[r²SCAN] Al5GaBa5 in P-6m2: elastic modulus c11 = 54.1 GPa, elastic modulus c12 = 14.2 GPa, elastic modulus c13 = 16.1 GPa, elastic modulus c33 = 55.1 GPa, elastic modulus c44 = 13.9 GPa
[r²SCAN] Y2CaF8 in C2/m (remark: elastically unstable): elastic modulus c44 = 10.4 GPa, elastic modulus c55 = 36.4 GPa, elastic modulus c66 = -12.4 GPa, elastic modulus c15 = -1.2 GPa, elastic modulus c25 = -1.0 GPa, elastic modulus c35 = -12.4 GPa
[r2SCAN+rVV10] C4H7LiO6 in P21/c: elastic modulus c11 = 51.5 GPa, elastic modulus c12 = 5.2 GPa, elastic modulus c13 = 27.4 GPa, elastic modulus c22 = 28.2 GPa, elastic modulus c23 = 3.5 GPa, elastic modulus c33 = 60.7 GPa
[r²SCAN] CaSn2O5 in P-1: elastic modulus c24 = 17.7 GPa, elastic modulus c25 = 17.8 GPa, elastic modulus c26 = 3.3 GPa, elastic modulus c34 = -17.4 GPa, elastic modulus c35 = -7.4 GPa, elastic modulus c36 = 15.6 GPa
[r2SCAN+rVV10] Y8Sb3PTe4 in R-3m: elastic modulus c11 = 121 GPa, elastic modulus c12 = 35.4 GPa, elastic modulus c13 = 49.6 GPa, elastic modulus c33 = 102 GPa, elastic modulus c44 = 56.9 GPa, elastic modulus c14 = -21.4 GPa
[r²SCAN] ScLaGe2O7 in C2: elastic modulus c46 = 21.2 GPa
[r²SCAN] Co5ZrSi3 in P6_3/m: elastic modulus c11 = 324 GPa, elastic modulus c12 = 142 GPa, elastic modulus c13 = 159 GPa, elastic modulus c33 = 334 GPa, elastic modulus c44 = 137 GPa
[r2SCAN+U] In2MnF8 in C2/m: elastic modulus c44 = 21.6 GPa, elastic modulus c55 = 52.5 GPa, elastic modulus c66 = 28.2 GPa, elastic modulus c15 = -38.9 GPa, elastic modulus c25 = 11.7 GPa, elastic modulus c35 = -2.9 GPa